Simulation summary

crystal & space group & case & method & remark & formation energy per atom [eV per atom] & experiment \\
\hline
Li$_4$Be$_3$Si$_2$ & #187 & - & DFT (r2SCAN) & - & 0.1 & - \\
AlRh3Te6 & R-3 & - & DFT (r2SCAN) & - & -0.4 & - \\
HfTiTa$_2$Nb$_2$C$_6$ & #156 & (2+2) SL & revPBE & doubtful: it includes the strain energy of another functional's geometry & -0.7 & - \\
SrHg$_3$Ge & #123 & - & DFT (r2SCAN) & - & -0.3 & - \\
IrPtP & #216 & - & DFT (r2SCAN) & - & -0.4 & - \\
KBaFe2O6 & R-3m & - & DFT (r2SCAN) & - & -1.9 & - \\
HfZrTiN$_3$ & #107 & - & RPBE & doubtful: it includes the strain energy of another functional's geometry & -1.7 & - \\
Zr2FeOs3 & R-3m & - & DFT-PBE & - & -0.4 & - \\
SbBr$_3$ & #161 & - & r²SCAN+D3 & - & -0.6 & SbBr3 (phase not stated): formation enthalpy -62 kcal/mol, or -0.672 eV/atom (298 K) \\
NbMoTe$_2$Se$_2$ & #187 & - & rev-vdW-DF2 & - & -0.6 & - \\
KNbBr$_6$ & #82 & - & r²SCAN+rVV10 & - & -1.2 & - \\
LaCu$_5$S$_4$ & #13 & - & DFT-PBE & - & -0.7 & - \\